Simulation summary

Ti3AlC2 MAX phase, dilute N dopant on a C site by DFT-r2SCAN => enthalpy of solution at saturation -0.25 eV, volume change -2.0 Å³ per solute atom
orthorhombic Cu2GeS3 in Imm2, Ga at infinite dilution by DFT-r2SCAN (remark: it replaces Ge) => enthalpy of solution at saturation 0.00 eV, volume change -1.0 Å³ per solute atom